Simulation summary

[rVV10] tantalum dioxide [P-3m1]: cell volume = 38.32 Å³, number of formula units Z = 1
[MACE-MPA-0 (machine-learned potential)] MnFeCo16 [C2/m]: cell volume = 398.8 Å³, number of atoms in the cell = 36, volume per atom = 11.08 Å³
[PBE0] Ba15MgO4F24 [Cm]: cell volume = 1857 Å³, number of atoms in the cell = 88
[WC] BaLaAgS3 [Cmcm]: cell volume = 609.1 Å³, number of atoms in the cell = 24, volume per atom = 25.38 Å³